pyrope (Mg3Al2Si3O12) was studied in DFT (r2SCAN), where its nearest neighbours (Si–O) equals 1.63 Å, its nearest neighbours (Al–O) equals 1.89 Å and its nearest neighbours (Mg–O) equals 2.20 Å.
the (10-11) rhombohedral NiS surface (terminated by S over Ni and, on the other side, terminated by 2 S over 2 Ni) was studied in DFT (r2SCAN), where its mean surface energy equals 0.71 J/m² and its mean tensile surface stress averaged over directions equals 0.7 N/m.